DFT results

Within HSE06, AlAsO₄ (Cmcm) is found to have a volume of the conventional unit cell of 253.3 Å³ and a number of atoms in the cell of 24.

Within r2SCAN+rVV10, ScTe2 (P-3m1) is found to have a volume of the conventional unit cell of 91.02 Å³ and a number of formula units Z of 1.

Pd2B (Pnnm) was studied in GGA-PBEsol, where its volume of the conventional unit cell equals 74.47 Å³ and its number of atoms in the cell equals 6.

SrCaCrTiO₆ (Pc) was studied in r2SCAN+U, where its volume of the conventional unit cell equals 224.6 Å³, its number of formula units Z equals 2 and its volume per atom equals 11.23 Å³.